Simulation summary

Q: What does r2SCAN give for ScCu2Al3 (P6/mmm)?
A: The volume is 15.6 Å³/atom.

Q: What does optPBE-vdW give for HfTi2S5Se (P3m1)?
A: The volume is 21.6 Å³/atom.

Task: estimate the HSE06 result for ordered In0.25Ga0.75Sb0.5As0.5 (R3m) (at 8 GPa).
Answer: volume 24.4 Å³/atom

Q: What does r2SCAN give for Na3LaTb2S6 (C2/m)?
A: The volume is 23.8 Å³/atom.

Task: estimate the r2SCAN result for PaAlPdO6 (P312).
Answer: volume 11.5 Å³/atom

Q: What does PBEsol give for ordered Mg0.75Cd0.25O (P3m1)?
A: The volume is 12.9 Å³/atom.

Task: estimate the r2SCAN result for AlRbP (C2/m).
Answer: volume 25.9 Å³/atom

Q: What does SCAN give for Y2PtP (Amm2)?
A: The volume is 21.4 Å³/atom.

Q: What does HISS+SOC give for Ni2LaPC (Cmcm)?
A: The volume is 14.0 Å³/atom.

Task: estimate the r2SCAN result for FeRu3 (P-6m2).
Answer: volume 13.2 Å³/atom

Task: estimate the r2SCAN result for Au2CuNi (P4/mmm).
Answer: volume 14.2 Å³/atom

Task: estimate the r2SCAN+SOC result for Pt3TcO6 (Cmmm) (-3% biaxial strain in the (010) plane).
Answer: volume 11.0 Å³/atom

Task: estimate the r2SCAN result for Hf15RhSi16 (Cm).
Answer: volume 16.8 Å³/atom

Q: What does r2SCAN+rVV10 give for ZnGeSb2 (Pna21)?
A: The volume is 28.1 Å³/atom.

Task: estimate the MACE-MPA-0 (machine-learned potential) result for GaNi2BiO6 (R3) (-3.6% biaxial strain in the (11-20) plane).
Answer: volume 10.8 Å³/atom

Q: What does PBEsol give for Ga2ZnPd2Y (P-3m1)?
A: The volume is 17.1 Å³/atom.

Task: estimate the OFR2 result for ZnCuHf4 (P4/mmm).
Answer: volume 18.6 Å³/atom

Q: What does r2SCAN give for PtCu2Si (P21/m)?
A: The volume is 13.2 Å³/atom.

Q: What does rVV10 give for PdLa (Pnma)?
A: The volume is 26.3 Å³/atom.

Task: estimate the BLYP+D3(BJ) result for lithium azide (R-3m).
Answer: volume 10.8 Å³/atom

Task: estimate the r2SCAN+rVV10 result for Cd3Sr5Sb3F7 (P3).
Answer: volume 23.1 Å³/atom

Q: What does r2SCAN give for In3Al3NP5 (P3m1) (at 3 GPa)?
A: The volume is 20.6 Å³/atom.

Task: estimate the r2SCAN result for SnZrLaKO6 (I-4) (+2% biaxial strain in the (110) plane).
Answer: volume 14.0 Å³/atom

Q: What does PBEsol give for SnB2TiO6 (R-3)?
A: The volume is 11.0 Å³/atom.